Simulation summary

1. CuIn₃As₂S₂ (P4̄m2, no. 115), on the lattice of CuIn3P2S2: HSE06 lowest zone-center optical phonon frequency (negative if imaginary) 41.91 cm⁻¹
2. Sc4Pd2CuAg (R-3m): r2SCAN Ag 4d PDOS per atom integrated over occupied states 9.7, mean energy of the filled silver 4d states measured from the Fermi level -5.63 eV